First-principles data

compound & symmetry & system & theory & result \\
\hline
Ag2ZnSnCl6 & R3 & 119Sn Mössbauer spectrum & r2SCAN meta-GGA & isomer shift against CaSnO3 or SnO2 (Sn) 4.34 mm/s; quadrupole splitting (Sn) -0.06 mm/s; field gradient Vzz (Sn) 0.68 ×10²¹ V/m²; field gradient's asymmetry (Sn) 0.00 \\
BaLuFe₄O₇ & P2₁, no. 4 & - & r2SCAN+U & formation energy -2.2 eV per atom \\
CrTi₄N₅ & I4/mmm, no. 139 & - & r2SCAN meta-GGA & bulk modulus 287 GPa \\
C₉H₁₆DyNaO₉ & P1̄, no. 2 & - & r2SCAN+rVV10 & elastic constant (C44) 6.3 GPa; elastic constant (C55) 7.4 GPa; elastic constant (C66) 12.0 GPa; elastic constant (C14) 1.1 GPa; elastic constant (C15) -2.6 GPa; elastic constant (C16) 1.7 GPa \\
Ti₂Co₂RhIrSi₂ & P4̄m2, no. 115 & - & r2SCAN meta-GGA & nearest neighbours (Co–Si) 2.56 Å; nearest neighbours (Ti–Co) 2.56 Å; nearest neighbours (Ti–Rh) 2.56 Å; nearest neighbours (Ir–Si) 2.57 Å \\
In₂AlF₅ & P4/mmm, no. 123 & - & r2SCAN meta-GGA & calculated band gap 2.9 eV \\
Zr₅Si₂Te₂ & Cmce, no. 64 & - & r2SCAN meta-GGA & field gradient Vzz (Si) 1.90 ×10²¹ V/m²; field gradient's asymmetry (Si) 0.17; field gradient Vzz (Te) 8.57 ×10²¹ V/m²; field gradient's asymmetry (Te) 0.79 \\
PtIn₆Si₂O₉ & Fm3̄m, no. 225 & at a temperature of 300 K & r2SCAN meta-GGA & lattice thermal conductivity 2.8 W/(m K); isotopically pure lattice thermal conductivity 2.8 W/(m K); lattice thermal conductivity in 100 nm grains 2.1 W/(m K); lattice thermal diffusivity 1.2 mm²/s; isochoric heat capacity 2.36 MJ/(m³ K); heat capacity weighted anharmonic linewidth percent of frequency 3.5 \\